| compound | space group | functional | result |
|---|---|---|---|
| PtAg2Au4 | C2/m | r2SCAN meta-GGA | energy above hull (E_hull) 78 meV/atom; energy of cohesion 3.57 eV per atom; total DOS at the Fermi energy 0.30 per eV per atom; bare Sommerfeld coefficient 4.90 mJ/(mol K²); volumetric mass density 16.11 g/cm3; DFT+SOC formation energy 0.021 eV per atom |
| NbCo4B2 | Cmmm | r2SCAN meta-GGA | energy above hull (E_hull) 91 meV/atom; energy of cohesion 5.65 eV per atom; total DOS at the Fermi energy 0.49 per eV per atom; bare Sommerfeld coefficient 8.12 mJ/(mol K²); volumetric mass density 8.36 g/cm3 |
| AsCoGaO | P4/nmm | r2SCAN meta-GGA | energy above hull (E_hull) 436 meV/atom; energy of cohesion 3.90 eV per atom; total DOS at the Fermi energy 0.32 per eV per atom; bare Sommerfeld coefficient 3.04 mJ/(mol K²); volumetric mass density 5.83 g/cm3 |
| GeHfZn2 | P4/mmm | r2SCAN meta-GGA | energy above hull (E_hull) 37 meV/atom; energy of cohesion 3.61 eV per atom; total DOS at the Fermi energy 0.34 per eV per atom; bare Sommerfeld coefficient 3.20 mJ/(mol K²); volumetric mass density 9.87 g/cm3; DFT+SOC formation energy -0.309 eV per atom |
| Ca2GaSi3 | Imm2 | r2SCAN meta-GGA | energy above hull (E_hull) 18 meV/atom; energy of cohesion 3.97 eV per atom; total DOS at the Fermi energy 0.30 per eV per atom; bare Sommerfeld coefficient 4.20 mJ/(mol K²); volumetric mass density 3.13 g/cm3 |
| Ag6BaSr2 | P6/mmm | r2SCAN meta-GGA | energy above hull (E_hull) 16 meV/atom; energy of cohesion 2.81 eV per atom; total DOS at the Fermi energy 0.36 per eV per atom; bare Sommerfeld coefficient 7.65 mJ/(mol K²); volumetric mass density 6.40 g/cm3 |
| Au5Ga2Ge2 | C2/m | r2SCAN meta-GGA | energy above hull (E_hull) 85 meV/atom; energy of cohesion 3.41 eV per atom; total DOS at the Fermi energy 0.37 per eV per atom; bare Sommerfeld coefficient 7.74 mJ/(mol K²); volumetric mass density 11.9 g/cm3; DFT+SOC formation energy -0.032 eV per atom |
| LaNPRu | P4/nmm | r2SCAN meta-GGA | energy above hull (E_hull) 0.0 meV/atom; energy of cohesion 5.95 eV per atom; total DOS at the Fermi energy 0.30 per eV per atom; bare Sommerfeld coefficient 2.84 mJ/(mol K²); volumetric mass density 7.43 g/cm3 |
| Ba3Pd2Zn3 | Cmcm | r2SCAN meta-GGA | energy above hull (E_hull) 22 meV/atom; energy of cohesion 2.79 eV per atom; total DOS at the Fermi energy 0.56 per eV per atom; bare Sommerfeld coefficient 10.48 mJ/(mol K²); volumetric mass density 6.17 g/cm3 |
| FeIr5 | P2/m | r2SCAN meta-GGA | energy above hull (E_hull) 17 meV/atom; energy of cohesion 6.78 eV per atom; total DOS at the Fermi energy 0.77 per eV per atom; bare Sommerfeld coefficient 10.86 mJ/(mol K²); volumetric mass density 20.19 g/cm3; DFT+SOC formation energy -0.075 eV per atom |
| AuGaSc | P-6m2 | r2SCAN meta-GGA | energy above hull (E_hull) 0.0 meV/atom; energy of cohesion 4.23 eV per atom; total DOS at the Fermi energy 0.30 per eV per atom; bare Sommerfeld coefficient 2.13 mJ/(mol K²); volumetric mass density 9.42 g/cm3; DFT+SOC formation energy -0.832 eV per atom |
| AsBaGaRh2 | I4mm | r2SCAN meta-GGA | energy above hull (E_hull) 31 meV/atom; energy of cohesion 4.60 eV per atom; total DOS at the Fermi energy 0.25 per eV per atom; bare Sommerfeld coefficient 2.95 mJ/(mol K²); volumetric mass density 7.58 g/cm3 |
| As5FLa6 | C2/m | r²SCAN+rVV10 | energy above hull (E_hull) 41 meV/atom; energy of cohesion 5.46 eV per atom; total DOS at the Fermi energy 0.32 per eV per atom; bare Sommerfeld coefficient 9.0 mJ/(mol K²); volumetric mass density 6.09 g/cm3 |
| Au4PdTa | C2/m | r2SCAN meta-GGA | energy above hull (E_hull) 78 meV/atom; energy of cohesion 4.38 eV per atom; total DOS at the Fermi energy 0.50 per eV per atom; bare Sommerfeld coefficient 7.08 mJ/(mol K²); volumetric mass density 17.67 g/cm3; DFT+SOC formation energy -0.112 eV per atom |
| Cu2TiZr3 | P4mm | r2SCAN meta-GGA | energy above hull (E_hull) 15 meV/atom; energy of cohesion 5.03 eV per atom; total DOS at the Fermi energy 0.54 per eV per atom; bare Sommerfeld coefficient 7.62 mJ/(mol K²); volumetric mass density 6.80 g/cm3 |
| BFe2Pt6 | Fm-3m | r2SCAN meta-GGA | energy above hull (E_hull) 45 meV/atom; energy of cohesion 5.77 eV per atom; total DOS at the Fermi energy 0.30 per eV per atom; bare Sommerfeld coefficient 6.30 mJ/(mol K²); volumetric mass density 16.69 g/cm3; DFT+SOC formation energy -0.230 eV per atom |
| Nb2PdPt9 | P4/mmm | r2SCAN meta-GGA | energy above hull (E_hull) 6 meV/atom; energy of cohesion 6.20 eV per atom; total DOS at the Fermi energy 0.57 per eV per atom; bare Sommerfeld coefficient 16.3 mJ/(mol K²); volumetric mass density 18.27 g/cm3; DFT+SOC formation energy -0.507 eV per atom |
| LaVFe11 | Imm2 | r2SCAN meta-GGA | energy above hull (E_hull) 83 meV/atom; energy of cohesion 4.58 eV per atom; total DOS at the Fermi energy 0.50 per eV per atom; bare Sommerfeld coefficient 15.2 mJ/(mol K²); volumetric mass density 7.45 g/cm3 |
| B2Fe5Zn2 | Cmce | r2SCAN meta-GGA | energy above hull (E_hull) 121 meV/atom; energy of cohesion 4.35 eV per atom; total DOS at the Fermi energy 0.47 per eV per atom; bare Sommerfeld coefficient 9.90 mJ/(mol K²); volumetric mass density 7.42 g/cm3 |
| Ag3Cl6F2Pd | C2/m | r2SCAN meta-GGA | energy above hull (E_hull) 55 meV/atom; energy of cohesion 2.61 eV per atom; total DOS at the Fermi energy 0.20 per eV per atom; bare Sommerfeld coefficient 5.6 mJ/(mol K²); volumetric mass density 4.43 g/cm3 |
| Rh3Sr | R-3m | r2SCAN meta-GGA | energy above hull (E_hull) 31 meV/atom; energy of cohesion 4.71 eV per atom; total DOS at the Fermi energy 1.01 per eV per atom; bare Sommerfeld coefficient 9.52 mJ/(mol K²); volumetric mass density 9.01 g/cm3 |
| Ga2Li2Pt | R-3m | r2SCAN meta-GGA | energy above hull (E_hull) 0.0 meV/atom; energy of cohesion 3.57 eV per atom; total DOS at the Fermi energy 0.24 per eV per atom; bare Sommerfeld coefficient 2.90 mJ/(mol K²); volumetric mass density 8.23 g/cm3; DFT+SOC formation energy -0.662 eV per atom |
| AuLaZn4 | Cmcm | r2SCAN meta-GGA | energy above hull (E_hull) 108 meV/atom; energy of cohesion 2.56 eV per atom; total DOS at the Fermi energy 0.55 per eV per atom; bare Sommerfeld coefficient 7.80 mJ/(mol K²); volumetric mass density 8.61 g/cm3; DFT+SOC formation energy -0.364 eV per atom |
| Ni5PtZn6 | Cmmm | r2SCAN meta-GGA | energy above hull (E_hull) 9 meV/atom; energy of cohesion 3.46 eV per atom; total DOS at the Fermi energy 0.26 per eV per atom; bare Sommerfeld coefficient 7.4 mJ/(mol K²); volumetric mass density 10.12 g/cm3; DFT+SOC formation energy -0.307 eV per atom |